Computed values

LaNi3CuAl [P2/m]
functional: r2SCAN
K$_0$: 124 GPa

Ge4Se3S [Pmn21]
functional: r2SCAN
electron effective mass: 0.45 m₀

tetragonal ZrSnO$_4$ [I-4m2], +2.4% biaxial strain in the (001) plane, other dimensions held
functional: r2SCAN
minimum optical phonon frequency ω$_{min}$ at the Γ point (imaginary modes negative): 140.7 cm-1

monoclinic Cu$_2$CdIn$_2$Se$_5$ [Cm]
functional: r²SCAN+rVV10
E$_{form}$: -0.56 eV atom⁻¹

Ti$_{2.5}$Sc$_{2.5}$Ge$_4$ [Pnma], statistically disordered mixed crystal
functional: r2SCAN
alloy formation energy relative to the end members: 51.9 meV/atom
regular-solution interaction parameter: 0.374 eV per shared site
net spin magnetic moment per atom: 0.12 μ_B/atom
mass density: 5.41 g/cc
excess volume relative to Vegard's law: 0.0 %

C₉H₁₁CdClN₆O [P1̄, No. 2]
functional: HSE06
computed minimum direct band gap: 4.52 eV
computed SOC-corrected band gap: 4.50 eV

MgMnTe4 [P21/c]
functional: r²SCAN+rVV10
electron effective mass: 0.99 m₀

rhombohedral NaSr$_3$RhO$_6$ [R-3c]
functional: r2SCAN
DOS(E$_F$): 0.19 per eV per atom